First-principles data

Calculations on Mo4W3Al in No. 47 with SOGGA yield a volume of 15 Å³ per atom.
Calculations on Tl2AcNp3O12 in No. 166 with r2SCAN meta-GGA yield a volume of 17 Å³ per atom.
Calculations on TiCoCuZn in No. 216 with r2SCAN meta-GGA yield a volume of 13 Å³ per atom.
With r2SCAN+rVV10, we obtain for Cu2SnPS4F in No. 5 a volume of 19 Å³ per atom.